Formula & Symmetry & Theory & RI (long-wavelength limit) & ε$_{∞}$ & Refractive index at 589 nm & Abbe number (ν$_{d}$) & Direct absorption edge (α = 1 μm⁻¹) [eV] & Theoretical E$_{onset}$ − E$_{g}$ [eV] \\
\hline
Ca$_{3}$Cr$_{2}$Ti$_{3}$O$_{12}$ & Ia-3d & r2SCAN+U shifted to the HSE06 gap & 1.99 & 3.95 & 2.03 & 34 & 4.76 & 0.23 \\